Computed values

DFT-r2SCAN predicts that NbCrSi (space group Pnma) has a conventional cell volume (12 atoms) of 176.0 Å³ and a volume per atom of 14.67 Å³.

DFT (LDA) predicts that Ti₂N (dititanium nitride) (space group P6₃/mmc) has a conventional cell volume (Z = 2) of 71.48 Å³.

DFT-r2SCAN gives Ni₂Te₃O₈ (space group C2/c) a conventional cell volume of 732.2 Å³ and a number of formula units Z of 4.

r2SCAN+rVV10 predicts that Ag₂CuTaSe₄ (space group P4̄2m) has a conventional cell volume (8 atoms) of 211.8 Å³.

DFT-PBE gives Cs₂LiAlI₆ (space group P4/mmm) a conventional cell volume of 419.5 Å³ and a number of formula units Z of 1.

DFT-PBEsol predicts that Na₃AsS₄ (sodium tetrathioarsenate) (space group Pmn2₁) has a conventional cell volume of 430.5 Å³, a number of formula units Z of 2 and a volume per atom of 26.90 Å³.

DFT-PBEsol predicts that Cs₂CeI₆ (space group Fm3̄m) has a conventional cell volume (36 atoms) of 1619 Å³.

DFT-r2SCAN predicts that ScNiSi₃ (space group Cmmm) has a conventional cell volume of 301.6 Å³ and a number of atoms in the cell of 20.

DFT-r2SCAN gives Ni₃InGaSe₂ (space group R3̄m) a conventional cell volume (hexagonal axes) of 337.1 Å³ and a number of formula units Z of 3.

DFT-PBEsol predicts that Sr₂TaN₃ (space group C2/c) has a conventional cell volume of 833.9 Å³ and a number of formula units Z of 8.

r2SCAN+U gives SrCu(SO₄)₂ (space group P1̄) a conventional cell volume (Z = 1) of 141.2 Å³.

EAM (force field) predicts that TiCu2Al (space group Fm-3m) has a conventional cell volume (Z = 4) of 232.1 Å³.